DFT results

With r²SCAN, of the electrons alone, at long wavelengths, we obtain for AlKTe2 [No. 140] a birefringence of 0.288 and a n of 2.390.